* CsRb2Mg3H9 in R3m: DFT-r2SCAN unit cell volume (hexagonal axes, 45 atoms) 704.3 Å³, volume per atom 15.65 Å³
* orthorhombic FeV$_{2}$Se$_{5}$ in #63: r2SCAN+rVV10 volume of the conventional unit cell (32 atoms) 673.9 Å³
* orthorhombic C$_{2}$H$_{4}$S$_{2}$ in #33: rVV10 unit cell volume 431.0 Å³, number of formula units Z 4
* tetragonal NaCd$_{2}$AlS$_{4}$ in #121: DFT-r2SCAN unit-cell volume (16 atoms) 384.1 Å³
* cubic CsRbSn$_{2}$I$_{6}$ in #225: HSEsol unit cell volume 1865 Å³, number of formula units Z 4
* orthorhombic TiAg$_{2}$ in #63: MACE-MPA-0 (machine-learned potential) (remark: not the ground state) unit cell volume (12 atoms) 208.7 Å³
* tetragonal Nb$_{2}$Fe$_{3}$Al in #123: PET-OMat-S (machine-learned potential) unit cell volume 81.85 Å³, number of formula units Z 1
* hexagonal NiCuIn$_{2}$ in #187: HISS cell volume (4 atoms) 67.85 Å³